DFT results

With HSE06, we obtain for the Mg_Hf–Nb_Hf center in monoclinic HfO2 (remark: the host may rearrange around Mg_Hf–Nb_Hf(+1)) a metastable transition level above valence band (+1/0) of 1.41 eV and a metastable transition level below conduction band (+1/0) of 4.27 eV.